CHf2N2Zr in P3m1 by PBEsol -> unit-cell volume (6 atoms) 70.90 Å³, volume per atom 11.82 Å³
Na2Mn2(C2O4)(SO3)2·2H2O in C2/c by r2SCAN+U+rVV10 -> unit cell volume 1104 Å³, number of formula units Z 4
NiV2O6 (nickel metavanadate) in C2/m by r2SCAN+U -> unit cell volume (Z = 2) 224.6 Å³
Al2AuKSeTe3 in I4_1/acd by r2SCAN -> unit-cell volume 4219 Å³, number of formula units Z 16
ClErH2O2 in P2_1/m by vdW-DF-cx -> unit cell volume 136.3 Å³, number of formula units Z 2
BaHgO2 in R-3m by r2SCAN -> conventional cell volume (hexagonal axes) 286.2 Å³, number of atoms in the cell 12, volume per atom 23.85 Å³
Ba2BiCd6Sb in Amm2 by HSE06 -> unit cell volume 601.7 Å³, number of atoms in the cell 20, volume per atom 30.09 Å³
AgLa4Ru in F-43m by r2SCAN -> cell volume V (Z = 16) 2791 Å³
AgO2STl5 in P4/mmm by MACE-MPA-0 (machine-learned potential) -> volume of the unit cell (Z = 1) 264.9 Å³
Fe3Si2W in P4/mmm by r2SCAN -> conventional cell volume (6 atoms) 66.44 Å³
AuGa4La2Ni3 in P-4m2 by r2SCAN -> cell volume 182.0 Å³, number of formula units Z 1, volume per atom 18.20 Å³
Cu4S4Ti in I-42m by r2SCAN+rVV10 -> unit cell volume (18 atoms) 305.1 Å³
As (arsenic) in R-3m by rev-vdW-DF2 -> unit cell volume (hexagonal axes) 281.6 Å³, number of atoms in the cell 12
Sr2CoRhO6 in P-1 by r2SCAN+U -> unit-cell volume 489.6 Å³, number of atoms in the cell 40
TaP (tantalum phosphide) in I4_1md by PBEsol -> cell volume V (Z = 4) 123.7 Å³
YNbO4 (yttrium niobate) in P2/c by PBE -> unit-cell volume (12 atoms) 149.6 Å³, volume per atom 12.47 Å³